{"compound": "monoclinic SnCa₅Se₆", "space_group": "C2/m", "method": "r²SCAN+rVV10 shifted to the HSE06 gap", "theoretical onset energy in excess of the band gap E_g [eV]": 0.56, "lowest photon energy with direct absorption coefficient α_dir ≥ 10 μm⁻¹ [eV]": 3.58, "direct-transition absorption coefficient α(589 nm) [per μm]": 0.00, "ideal solar cell efficiency η (thickness L = 0.5 μm, direct absorption) [%]": 3.1}
{"compound": "monoclinic C₂₀H₄F₁₀O₆", "space_group": "P2₁/c", "system": "vacant F site, Wyck. 4e, frac. coords [0.1, 0.03, 0.67]", "method": "r²SCAN+rVV10 with HSE06 band edges", "(+/0) thermodynamic transition level above the valence band edge [eV]": 0.49, "donor ionization energy (+/0) [eV]": 4.17, "acceptor ionization energy (0/-) [eV]": 3.25, "(0/-) thermodynamic transition level below the conduction band edge [eV]": 1.41}